First-principles data

cubic YIr2(110)/cubic PbSe(110) junction; r²SCAN+rVV10 (remark: this method failed a lab check: work of separation); work of interfacial separation 1.99 J/m2
hexagonal Co(0001)/hexagonal CuS(0001) junction, lattice match 2; r²SCAN+rVV10; work of interfacial separation 2.12 J/m2; minimum distance across the interface d_min 2.26 Å
cubic Laves phase PrPt2(100)/C15 MgCu2(100) junction; r²SCAN+rVV10; work of interfacial separation 2.80 J/m2; minimum distance across the interface d_min 2.49 Å; contact potential difference Φ(film) − Φ(substrate) 0.56 eV
tetragonal Ga2AsP(112) [zincblende (110)]/half-Heusler DyNiSb(110) junction; r²SCAN+rVV10; work of interfacial separation 1.43 J/m2; minimum distance across the interface d_min 2.26 Å; interface dipole 1.08 eV
hexagonal Ru(10-10)/monoclinic LaNbO4(110) junction; r²SCAN+rVV10 (remark: this method failed a lab check: work of separation); work of interfacial separation 1.15 J/m2
Pnma TiSi(001) on Ia-3 Mg3P2(110); r²SCAN+rVV10 (remark: this method failed a lab check: work of separation); work of interfacial separation 1.27 J/m2
bcc W(100)/TaN(10-10) (P-6m2) junction; r²SCAN+rVV10; work of interfacial separation 3.99 J/m2; minimum distance across the interface d_min 2.05 Å
1T-PdTe2(0001)/tetragonal CdGeAs2(110) junction; r²SCAN+rVV10 (remark: this method failed a lab check: work of separation); work of interfacial separation 0.503 J/m2
rhombohedral YOF(0001)/cubic Cs2PbCl6(111) junction; r²SCAN+rVV10; work of interfacial separation 0.31 J/m2; minimum distance across the interface d_min 3.22 Å; interface dipole 0.30 eV
Cr(110) deposited on rutile-structured TiO2(101); r²SCAN+rVV10 (remark: this method failed a lab check: a work of adhesion's change between two substrates); work of separation (WoS) 2.36 J/m2; work of adhesion (capped at twice the metal surface energy) 2.36 J/m2; Young contact angle θ_Y 104 deg
cubic SrMnO3(100)/antifluorite Mg2Si(111) junction; r²SCAN+rVV10; work of interfacial separation 3.27 J/m2; minimum distance across the interface d_min 1.68 Å
orthorhombic PtSi(100)/D022 NbGa3(001) junction; r²SCAN+rVV10; work of interfacial separation 2.92 J/m2; minimum distance across the interface d_min 2.46 Å; contact potential difference Φ(film) − Φ(substrate) 0.569 eV
tetragonal Sr2Nb5O9(001)/orthorhombic TiGe2(111) junction; r²SCAN+rVV10; work of interfacial separation 1.22 J/m2; minimum distance across the interface d_min 2.74 Å; contact potential difference Φ(film) − Φ(substrate) -2.37 eV
P-3m1 ZrTe2(0001) on C2/m MnPS3(001); r²SCAN+rVV10 (remark: this method failed a lab check: work of separation); work of interfacial separation 0.24 J/m2
paraelectric BaAl2O4(0001)/rhombohedral InSe(0001) junction; r²SCAN+rVV10; work of interfacial separation 0.32 J/m2; minimum distance across the interface d_min 2.89 Å; interface dipole 0.44 eV
Ga(010) on LaScO3(100) (orthorhombic perovskite structure); r²SCAN+rVV10 (remark: this method failed a lab check: a work of adhesion's change between two substrates); work of separation (WoS) 1.12 J/m2; work of adhesion (capped at twice the metal surface energy) 1.12 J/m2; Young contact angle θ_Y 99 deg